First-principles data

| formula | space group | functional | remark | result |
|---|---|---|---|---|
| KPu(AsO4)2 | C2/m | r2SCAN shifted to the HSE06 gap | - | RI (long-wavelength limit) 1.84; clamped-ion dielectric permittivity ε(∞) 3.39; refractive index n (λ = 589 nm) 1.98; optical birefringence (λ → ∞) 0.052; Δn(589 nm) 0.039; direct absorption onset at α = 1 μm⁻¹ 2.40 eV |
| LaSc4Ag5 | P4/mmm | DFT (r2SCAN) | metallic, and in good metals electrons carry most of the heat | K/μ 2.59; longitudinal sound velocity vL 4.25 km/s; transverse wave speed cT 2.15 km/s; mean sound velocity vm 2.41 km/s; Debye temperature 259 K; minimum lattice thermal conductivity 0.62 W/mK |